First-principles data

| crystal | space group | theory | V (MLIP-relaxed) [Å³/atom] | formation energy E_f from a purely MLIP-based relaxation [eV atom⁻¹] | MLIP E_hull (MLIP-relaxed structure) [meV atom⁻¹] |
|---|---|---|---|---|---|
| GdO3H4Cl | P21/m, no. 11 | a learned potential, which relaxed it where DFT didn't | 10.24 | -1.918 | 12 |
| ReLaH9 | R3m, no. 160 | a learned potential, which relaxed it where DFT didn't | 9.36 | -0.104 | 135 |
| RhI2F | Immm, no. 71 | the learned potential PET-MAD, at its own relaxed structure and not DFT's | 27.12 | -0.753 | 95 |
| LiCaAl2Si2 | P63/mmc | a learned potential, which relaxed it where DFT didn't | 19.95 | -0.272 | 64 |
| LuEuLi2O4 | P21/m, no. 11 | a learned potential, which relaxed it where DFT didn't | 12.28 | -3.118 | 19 |
| CoBeSi | P-62m | a learned potential, which relaxed it where DFT didn't | 10.01 | -0.256 | 127 |
| Ga3Rh4Na3Ge2 | P4mm, no. 99 | a learned potential, which relaxed it where DFT didn't | 18.16 | -0.344 | 186 |
| RbGe2Cl5 | Ama2, no. 40 | a learned potential, which relaxed it where DFT didn't | 28.73 | -1.241 | 63 |